First-principles data

RuAl(110) (Pm-3m) deposited on AgScO2(01-12) (R-3m) was studied in r2SCAN+rVV10 (remark: this method failed a lab check: work of separation), where its separation work equals 1.68 J m-2.

Within DFT (r2SCAN), the (11-1) surface of K2NaAlO3 (space group C2/m) is found to have a surface energy per unit area of 0.5 J m-2.

Within r2SCAN+rVV10, Tl3Cr2NpSe6 (space group C2/m, #12) is found to have a Cr magnetic moment of 3.07 μ_B and a Np magnetic moment of 3.54 μ_B.

La3Re2O9 (space group P-1, #2) was studied in DFT (r2SCAN), where its occupation n_2p per O atom equals 4.8 and its O 2p-band center vs. VBM (occupied states) equals -4.23 eV.